{"formula": "Mg6Pd3Sn", "sg": "P4/mmm", "xc": "r2SCAN, harmonic, at constant volume", "harmonic heat capacity at 298 K by r2SCAN [J/(mol K)]": 234}
{"formula": "orthorhombic Sc4SnS2", "sg": "Cmcm", "xc": "r2SCAN, harmonic, at constant volume", "harmonic heat capacity at 298 K by r2SCAN [J/(mol K)]": 158.2}